Computed values

When SnMg16La2 (R3m, no. 160) is calculated with r2SCAN, the cell volume (hexagonal axes, 57 atoms) is 1403 Å³.